[r2SCAN meta-GGA] Ac₃Ru₂O₁₀ (#12): PDOS(EF) of actinium 6d orbitals per eV per atom of Ac = 0.045, PDOS(EF) of actinium 5f orbitals per eV per atom of Ac = 0.018, PDOS(EF) of ruthenium 4d orbitals per eV per atom of Ru = 0.72, PDOS(EF) of oxygen 2p orbitals per eV per atom of O = 0.20
[r2SCAN meta-GGA] La₃Y₂Co₂ (#12): PDOS(EF) of lanthanum 5d orbitals per eV per atom of La = 0.98, PDOS(EF) of lanthanum 4f orbitals per eV per atom of La = 0.11, PDOS(EF) of yttrium 4d orbitals per eV per atom of Y = 1.04, PDOS(EF) of cobalt 3d orbitals per eV per atom of Co = 0.39
[r2SCAN meta-GGA] HfPo (#194): PDOS(EF) of hafnium 5d orbitals per eV per atom of Hf = 0.47, PDOS(EF) of polonium 6p orbitals per eV per atom of Po = 0.029
[r2SCAN meta-GGA] CoNi₂CuAl₄ (#166): PDOS(EF) of cobalt 3d orbitals per eV per atom of Co = 0.46, PDOS(EF) of nickel 3d orbitals per eV per atom of Ni = 0.24, PDOS(EF) of copper 3d orbitals per eV per atom of Cu = 0.053, PDOS(EF) of aluminum 3p orbitals per eV per atom of Al = 0.15
[r²SCAN+rVV10] Th₂Ga₂Te (#166): PDOS(EF) of thorium 6d orbitals per eV per atom of Th = 0.51, PDOS(EF) of thorium 5f orbitals per eV per atom of Th = 0.35, PDOS(EF) of gallium 4s orbitals per eV per atom of Ga = 0.035, PDOS(EF) of gallium 4p orbitals per eV per atom of Ga = 0.10, PDOS(EF) of tellurium 5s orbitals per eV per atom of Te = 0.013, PDOS(EF) of tellurium 5p orbitals per eV per atom of Te = 0.058
[r2SCAN meta-GGA] ScRu₂Sn (#225): PDOS(EF) of scandium 3d orbitals per eV per atom of Sc = 0.48, PDOS(EF) of ruthenium 4d orbitals per eV per atom of Ru = 1.23, PDOS(EF) of tin 5s orbitals per eV per atom of Sn = 0.071, PDOS(EF) of tin 5p orbitals per eV per atom of Sn = 0.37
[r2SCAN meta-GGA] CoCu14In (Amm2): PDOS(EF) of cobalt 3d orbitals per eV per atom of Co = 0.86, PDOS(EF) of copper 3d orbitals per eV per atom of Cu = 0.093, PDOS(EF) of indium 5s orbitals per eV per atom of In = 0.085, PDOS(EF) of indium 5p orbitals per eV per atom of In = 0.34
[r²SCAN+rVV10] In₁₂Sn₂Bi₇ (#174): PDOS(EF) of indium 5s orbitals per eV per atom of In = 0.10, PDOS(EF) of indium 5p orbitals per eV per atom of In = 0.30, PDOS(EF) of tin 5s orbitals per eV per atom of Sn = 0.10, PDOS(EF) of tin 5p orbitals per eV per atom of Sn = 0.30, PDOS(EF) of bismuth 6s orbitals per eV per atom of Bi = 0.034, PDOS(EF) of bismuth 6p orbitals per eV per atom of Bi = 0.47